First-principles data

PtNaAs (P213, no. 198) / r²SCAN / heat of formation -0.6 eV atom⁻¹
TaAlCa2O6 (R-3, no. 148) / r²SCAN / heat of formation -3.4 eV atom⁻¹
Sc2GeSiO7 (Cm, no. 8) / revPBE (remark: doubtful: it includes the strain energy of another functional's geometry) / heat of formation -2.6 eV atom⁻¹
L21 InAg2Y / r²SCAN / heat of formation -0.4 eV atom⁻¹
PdPbO4 (P2/m, no. 10) / r²SCAN / heat of formation -0.7 eV atom⁻¹
SnCsIBr2 (P4/mbm, no. 127) / r²SCAN+rVV10 / heat of formation -1.3 eV atom⁻¹
Ta2ZrC3 (I4/mmm, no. 139) / RPBE / heat of formation -0.8 eV atom⁻¹
FeBa2P2 (Ibam, no. 72) / r²SCAN+rVV10 / heat of formation -1.0 eV atom⁻¹
ZnCuTb (Pnma, no. 62) / GGA-PBE / heat of formation -0.3 eV atom⁻¹
Tl2O (P-3m1, no. 164) / r²SCAN+rVV10 / heat of formation -0.7 eV atom⁻¹; vs measured: Tl2O (hexagonal, R-3m): formation enthalpy -178 kJ/mol (298 K)
TiHfPb2O6 (P4mm, no. 99) / r²SCANh / heat of formation -2.7 eV atom⁻¹
TlBF4 (F-43m, no. 216) / GGA-PBE / heat of formation -2.6 eV atom⁻¹
RaTeI (P4bm) / r²SCAN / heat of formation -1.7 eV atom⁻¹
CoFeSi (Pnma, no. 62) / GGA-PBEsol / heat of formation -0.5 eV atom⁻¹
Be2CaAsP (Pnma, no. 62) / r²SCAN / heat of formation -0.8 eV atom⁻¹
BaPbO3 (Imma) / r²SCAN / heat of formation -2.0 eV atom⁻¹
ZnPb2F6 (Cmce, no. 64) / HSE / heat of formation -2.4 eV atom⁻¹
Sn4S3Se3Te2 (Pm, no. 6) / GGA-PBE (remark: doubtful: it includes the strain energy of another functional's geometry) / heat of formation -0.2 eV atom⁻¹
AlAsO3 (Pnma, no. 62) / r²SCAN+rVV10 / heat of formation -2.1 eV atom⁻¹
CaIn2Te4 (I-4) / r²SCAN+rVV10 / heat of formation -0.8 eV atom⁻¹
PtBaRaRb (P3m1, no. 156) / r²SCAN+rVV10 / heat of formation -0.5 eV atom⁻¹
NbBiHTe (R3m, no. 160) / r²SCAN / heat of formation -0.3 eV atom⁻¹
AlAuLu (Pnma, no. 62) / r²SCAN / heat of formation -0.8 eV atom⁻¹
IrBe3 (Pm-3n) / r²SCAN / heat of formation -0.3 eV atom⁻¹